First-principles data

With derived from HSE06 and from an estimate of the branch point (r²SCAN+rVV10), we obtain for TeO3 (Cmcm, #63) an EBP − E_CBM (shifted) of 0.76 eV.